Computed values

rock-salt zirconium nitride (No. 225), face: (1 1 1), rich: Zr | r²SCAN | surface formation energy of the most stable termination of the (111) facet at the upper limit of the zirconium chemical potential 2.08 J/m^2 | work function of the energetically preferred (111) termination in the zirconium-rich limit 4.50 eV